Task: estimate the r2SCAN+rVV10 result for glassy Si34B44C22 (density 2.098 g/cm³) (remark: a learned potential made the glass; the alloy has partly unmixed).
Answer: harmonic c_V at 500 K 1.20 J g⁻¹ K⁻¹ and harmonic c_V at 600 K 1.27 J g⁻¹ K⁻¹

Q: What does r2SCAN+rVV10 give for glassy Ga20Si34Te30Se16 (remark: a learned potential made the glass)?
A: The harmonic c_V at 100 K is 0.200 J g⁻¹ K⁻¹, the harmonic c_V at 150 K is 0.248 J g⁻¹ K⁻¹, the harmonic c_V at 200 K is 0.276 J g⁻¹ K⁻¹, the harmonic c_V at 250 K is 0.294 J g⁻¹ K⁻¹, the harmonic c_V at 300 K is 0.305 J g⁻¹ K⁻¹ and the harmonic c_V at 400 K is 0.317 J g⁻¹ K⁻¹.

Task: estimate the r2SCAN+rVV10 result for amorphous Si88Zr12 oxide (remark: a learned potential made the glass).
Answer: harmonic c_V at 100 K 0.249 J g⁻¹ K⁻¹, harmonic c_V at 150 K 0.385 J g⁻¹ K⁻¹, harmonic c_V at 200 K 0.498 J g⁻¹ K⁻¹, harmonic c_V at 250 K 0.593 J g⁻¹ K⁻¹, harmonic c_V at 300 K 0.672 J g⁻¹ K⁻¹ and harmonic c_V at 400 K 0.793 J g⁻¹ K⁻¹

Task: estimate the r2SCAN+rVV10 result for glassy 41.8Al2O3·41.1SrO·17HfO2 (remark: a learned potential made the glass).
Answer: harmonic c_V at 500 K 0.609 J g⁻¹ K⁻¹ and harmonic c_V at 600 K 0.635 J g⁻¹ K⁻¹